First-principles data

IrTaNbO<sub>7</sub> (space group Pna2<sub>1</sub>, #33) by r2SCAN+rVV10 => volume of the conventional unit cell 461.2 Å³, number of atoms in the cell 40
GeGa<sub>2</sub>Te<sub>4</sub> (space group R3m, #160) by rVV10 => unit cell volume (hexagonal axes, Z = 3) 599.4 Å³
zinc-blende calcium telluride by LDA => unit cell volume (8 atoms) 332.8 Å³
Co<sub>2</sub>Pd<sub>2</sub>Ni (space group I4mm, #107) by PBEsol => unit-cell volume (10 atoms) 121.8 Å³